Computed values

| compound | space group | theory | result |
|---|---|---|---|
| C₆Mn₂Y₃ | #176 | r²SCAN | site moments (Y) -0.04 μB |
| cubic inverse Heusler Mn₂RhSn | #216 | r²SCAN | site moments (Sn) 0.03 μB |
| Ni2Pd6Zn | Fmmm | r²SCAN | site moments (Ni) 1.03 μB |
| Fe₆InY₁₂ | #204 | r²SCAN | site moments (Y) -0.14 μB; site moments (Fe) 2.26 μB |
| LiNa₂O₆Pt₂ | #12 | r²SCAN | site moments (Pt) 0.16 μB |
| Li₇O₆U | #146 | r²SCAN+U | site moments (U) 0.89 μB |
| Hf4MnCuP2 | Pm | r²SCAN | site moments (Mn) 2.66 μB |
| MgNi₄Rh | #216 | r²SCAN | site moments (Mg) -0.03 μB; site moments (Ni) 0.70 μB; site moments (Rh) 0.71 μB |
| CrPt9Sn2 | P4/mmm | r²SCAN | site moments (Cr) 3.19 μB |
| GdKNaO₅Ta | #129 | r²SCAN | site moments (Gd) 6.90 μB |
| LiRb₃Se₆U₂ | #12 | r²SCAN+rVV10 | site moments (U) 2.05 μB |
| GdLaO₈P₂ | #119 | r²SCAN | site moments (Gd) 6.90 μB |
| CoFe₁₄Ir | #65 | r²SCAN | site moments (Co) 1.95 μB; site moments (Ir) 0.71 μB |
| AgCl₆GdRb₂ | #225 | r²SCAN+rVV10 | site moments (Gd) 6.93 μB |
| C₂₄H₂₈EuLiN₈S₄ | #5 | r²SCAN+rVV10 | site moments (Eu) 6.23 μB |
| Rb2Cu3PuF12 | P-1 | r²SCAN+U | site moments (Pu) 3.52 μB |
| CsF₆KPu | #163 | r²SCAN | site moments (Pu) 3.51 μB |
| Ce₃Cl₄EuO₄ | #25 | r²SCAN+U | site moments (Eu) 6.34 μB |
| Cl₆Cs₄Eu | #167 | r²SCAN+rVV10 | site moments (Eu) 6.86 μB |
| Ca₅La | #123 | r²SCAN | site moments (La) 0.60 μB |
| Ca₂CoO₆Rh | #2 | r²SCAN | site moments (Co) 0.47 μB; site moments (Rh) 0.62 μB |
| AgCl₆Li₂V | #146 | r²SCAN+U | site moments (V) 1.77 μB |
| C₁₈H₂₀B₂F₆MnN₁₂Sb | #2 | r²SCAN+rVV10 | site moments (Mn) 1.61 μB |
| PdPt | #59 | r²SCAN | site moments (Pd) 0.39 μB; site moments (Pt) 0.51 μB |
| Ce₂Na₃Se₆V | #12 | r²SCAN+rVV10 | site moments (Ce) 0.70 μB; site moments (V) 2.40 μB |
| Sc4GaSbO | Cmcm | r²SCAN | site moments (Ga) -0.05 μB |
| Yb(SeO₃)F (ytterbium fluoride selenite) | #14 | r²SCAN | site moments (Yb) 0.94 μB |
| MnAu7 | I4/mmm | r²SCAN | site moments (Mn) 4.35 μB |
| EuKO₄P | #62 | r²SCAN | site moments (Eu) 6.80 μB |
| InMgSr₂ | #63 | r²SCAN | site moments (Sr) 0.07 μB |
| Cl₆GdLiRb₂ | #225 | r²SCAN+rVV10 | site moments (Gd) 6.94 μB |
| GeMn₄SiV₂ | #123 | r²SCAN | site moments (Mn) 3.39 μB |